Crystal & Symmetry & Theory & Result \\
\hline
Pd$_{2}$CaBa & R$\bar{3}$m, no. 166 & r2SCAN & imaginary part of the interband dielectric function at 0.5 eV 30; imaginary part of the interband dielectric function at 0.75 eV 40; imaginary part of the interband dielectric function at 1 eV 30; imaginary part of the interband dielectric function at 1.25 eV 24; imaginary part of the interband dielectric function at 1.5 eV 19; imaginary part of the interband dielectric function at 2 eV 9.9 \\
PdPtAuZn & F-43m & r2SCAN & imaginary part of the interband dielectric function at 3 eV 9.7; imaginary part of the interband dielectric function at 5 eV 6.0 \\
cubic V-Mo-Cr compound V$_{2}$MoCr & F-43m, no. 216 & r2SCAN & imaginary part of the interband dielectric function at 0.5 eV 66; imaginary part of the interband dielectric function at 0.75 eV 32; imaginary part of the interband dielectric function at 1 eV 31; imaginary part of the interband dielectric function at 1.25 eV 32; imaginary part of the interband dielectric function at 1.5 eV 29; imaginary part of the interband dielectric function at 2 eV 33 \\
Ga$_{2}$Sr$_{2}$Si & C2/m, no. 12 & r2SCAN & imaginary part of the interband dielectric function at 0.5 eV 29; imaginary part of the interband dielectric function at 0.75 eV 19; imaginary part of the interband dielectric function at 1 eV 13; imaginary part of the interband dielectric function at 1.25 eV 14; imaginary part of the interband dielectric function at 1.5 eV 15; imaginary part of the interband dielectric function at 2 eV 16 \\
CrTeSe & P3m1 & r2SCAN+rVV10 & imaginary part of the interband dielectric function at 3 eV 8.8; imaginary part of the interband dielectric function at 5 eV 6.9 \\
PtLa$_{5}$Sb$_{2}$ & Pbam, no. 55 & r2SCAN+rVV10 & imaginary part of the interband dielectric function at 0.5 eV 83; imaginary part of the interband dielectric function at 0.75 eV 61; imaginary part of the interband dielectric function at 1 eV 29; imaginary part of the interband dielectric function at 1.25 eV 19; imaginary part of the interband dielectric function at 1.5 eV 14; imaginary part of the interband dielectric function at 2 eV 11 \\
Ag$_{2}$SrBS$_{4}$ & I$\bar{4}$2m, no. 121 & r2SCAN & imaginary part of the interband dielectric function at 0.5 eV 13; imaginary part of the interband dielectric function at 0.75 eV 15; imaginary part of the interband dielectric function at 1 eV 8.3; imaginary part of the interband dielectric function at 1.25 eV 3.1; imaginary part of the interband dielectric function at 1.5 eV 2.4; imaginary part of the interband dielectric function at 2 eV 1.6 \\
Bi$_{3}$AmCe$_{2}$ & P$\bar{3}$m1, no. 164 & r2SCAN+rVV10 & imaginary part of the interband dielectric function at 0.5 eV 12; imaginary part of the interband dielectric function at 0.75 eV 11; imaginary part of the interband dielectric function at 1 eV 17; imaginary part of the interband dielectric function at 1.25 eV 13; imaginary part of the interband dielectric function at 1.5 eV 11; imaginary part of the interband dielectric function at 2 eV 11 \\
AlPdTi$_{2}$ & P4/mmm, no. 123 & r2SCAN & imaginary part of the interband dielectric function at 3 eV 14; imaginary part of the interband dielectric function at 5 eV 7.8 \\
Hf$_{4}$AlS$_{8}$ & F$\bar{4}$3m, no. 216 & r2SCAN & imaginary part of the interband dielectric function at 3 eV 3.1; imaginary part of the interband dielectric function at 5 eV 3.1 \\
Rh$_{5}$LaSb$_{2}$ & Immm, no. 71 & r2SCAN & imaginary part of the interband dielectric function at 0.5 eV 65; imaginary part of the interband dielectric function at 0.75 eV 38; imaginary part of the interband dielectric function at 1 eV 34; imaginary part of the interband dielectric function at 1.25 eV 38; imaginary part of the interband dielectric function at 1.5 eV 32; imaginary part of the interband dielectric function at 2 eV 25 \\
ZnPd$_{8}$Si$_{2}$ & C2/m, no. 12 & r2SCAN & imaginary part of the interband dielectric function at 0.5 eV 70; imaginary part of the interband dielectric function at 0.75 eV 46; imaginary part of the interband dielectric function at 1 eV 26; imaginary part of the interband dielectric function at 1.25 eV 20; imaginary part of the interband dielectric function at 1.5 eV 19; imaginary part of the interband dielectric function at 2 eV 16 \\
Pt5GaSn & P4/mmm & r2SCAN & imaginary part of the interband dielectric function at 0.5 eV 40; imaginary part of the interband dielectric function at 0.75 eV 23; imaginary part of the interband dielectric function at 1 eV 39; imaginary part of the interband dielectric function at 1.25 eV 48; imaginary part of the interband dielectric function at 1.5 eV 48; imaginary part of the interband dielectric function at 2 eV 27 \\
Cu$_{2}$Pt$_{2}$La$_{3}$Si$_{4}$ & Immm, no. 71 & r2SCAN & imaginary part of the interband dielectric function at 3 eV 9.5; imaginary part of the interband dielectric function at 5 eV 8.2 \\
ZnNiCo$_{2}$ & P4mm, no. 99 & r2SCAN & imaginary part of the interband dielectric function at 3 eV 12; imaginary part of the interband dielectric function at 5 eV 7.0 \\
TaIr$_{2}$Si & Cmcm, no. 63 & r2SCAN & imaginary part of the interband dielectric function at 3 eV 22; imaginary part of the interband dielectric function at 5 eV 10 \\